Calculated properties

NbVO5 (space group Pnma); DFT (r2SCAN); unit cell volume: 462.0 Å³; number of atoms in the cell: 28